{"compound": "Ni4MgSc5", "space_group": "P4/mmm", "method": "r2SCAN meta-GGA", "calculated band gap E_g [eV]": 0.00}
{"compound": "PmNdBr3", "space_group": "C2/m", "method": "r2SCAN+rVV10", "ΔE(VB1–VB2) [eV]": 0.24}
{"compound": "Ba2ZnHfS5", "space_group": "Cmc21", "method": "r2SCAN+SOC", "remark": "The undoped crystal's own electrons and holes change the coefficient by 10 μV/K or more up to 10¹⁸ per cm³ at 900 K, and the second set's often at heavier doping and lower temperature too. Those values hang on the gap, and on giving electrons and holes the same relaxation time. r2SCAN usually makes a gap too narrow. HSE06 gives these bands a gap of 1.90 eV", "intrinsic carrier concentration at 900 K [per cm³]": 3.8e+16}
{"compound": "MoLaN3", "space_group": "C2/c", "method": "HSE06 hybrid DFT", "heat of formation [eV/atom]": -0.93}
{"compound": "orthorhombic inverse perovskite Sr3SiO(0 0 1) surface", "method": "r2SCAN+rVV10", "E_surf [J m⁻²]": 0.79}
{"compound": "ScBiSe", "space_group": "P4/nmm", "method": "r2SCAN+rVV10", "heat of formation [eV/atom]": -1.19}
{"compound": "ordered Mg0.75Zn0.25Te", "space_group": "Pmn2_1", "method": "HSE06 hybrid DFT", "calculated E_g (direct) [eV]": 2.98, "calculated electronic band gap E_g with SOC included [eV]": 2.69}
{"compound": "CsAgBr2", "space_group": "Cmcm", "system": "(021) surface, ending in Br over Ag, from the bulk band edges", "method": "r2SCAN+rVV10", "surface ionization potential (IP) [eV]": 6.72}
{"compound": "Sb(0001) in contact with Mo2C(101)", "method": "r2SCAN+rVV10", "work of adhesion (capped at twice the metal surface energy) [J m⁻²]": 0.601, "equilibrium contact angle [degrees]": 0, "separation between the metal and substrate slabs [Å]": 1.99}
{"compound": "Ga(010) in contact with polar orthorhombic hafnia-structured HfO2(110)", "method": "r2SCAN+rVV10", "separation between the metal and substrate slabs [Å]": 1.98}
{"compound": "GaAu3Zr2", "space_group": "Fmmm", "method": "r2SCAN meta-GGA", "average volume per atom [Å3/atom]": 18.2}
{"compound": "ZrAg3Br7", "space_group": "Cm", "method": "r2SCAN+rVV10", "heat of formation [eV/atom]": -0.91}
{"compound": "In2Ag3Au", "space_group": "Amm2", "method": "DFT (PBEsol)", "remark": "without LO-TO splitting", "highest optical phonon frequency at Γ [cm⁻¹]": 150}
{"compound": "C12H11BrN2O2", "space_group": "P-1", "method": "r2SCAN+rVV10", "average Bader charge of C [e]": 0.33, "average Bader charge of H [e]": 0.11, "average Bader charge of O [e]": -1.19, "average Bader charge of N [e]": -1.35, "average Bader charge of Br [e]": -0.06}
{"compound": "IrS2", "space_group": "Pnma", "system": "electrons", "method": "r2SCAN+SOC", "remark": "The undoped crystal's own electrons and holes change the coefficient by 10 μV/K or more up to 10¹⁹ per cm³ at 600 K and up to 10²⁰ at 900 K, and the second set's often at heavier doping and lower temperature too. Those values, of which some even have their sign reversed, hang on the gap, and on giving electrons and holes the same relaxation time. r2SCAN usually makes a gap too narrow. HSE06 gives these bands a gap of 1.11 eV", "900 K Seebeck coefficient when doped to 1e+18 carriers per cubic centimeter [uV/K]": 86, "900 K Seebeck coefficient when doped to 1e+19 carriers per cubic centimeter [uV/K]": -54, "900 K Seebeck coefficient when doped to 1e+20 carriers per cubic centimeter [uV/K]": -342, "900 K Seebeck coefficient when doped to 1e+21 carriers per cubic centimeter [uV/K]": -186}
{"compound": "amorphous Si48Ba29Nb23 oxide", "method": "r2SCAN+rVV10", "remark": "a learned potential made the glass", "ε_∞": 2.96, "static dielectric constant": 12.2}